Calculated properties

Crystal & Space group & Theory & Remark & Result \\
\hline
Ni2Si on Si(110), with segregated Pt & - & r²SCAN with HSE06 band edges & this method failed its lab check & electron barrier 0.71 eV; hole barrier 0.40 eV \\
Na3Sr7Pt2 & Cmmm & r2SCAN & - & unscreened plasma energy of free electrons 2.81 eV; least unscreened plasma energy over polarisations 2.43 eV; lowest plasmon 5.39 eV; plasmonic quality −ε1/ε2 at 633 nm 1.5; sunlight absorbed by an opaque piece 35 %; daylight through a 10 nm film 64 % \\